Computed values

CdMgSSe (space group Pmm2); r2SCAN meta-GGA; volume of the conventional unit cell (4 atoms) 102.8 Å³
ZrGeO4 (space group I41/a); DFT (PBEsol); unit cell volume (24 atoms) 249.7 Å³; volume per atom 10.40 Å³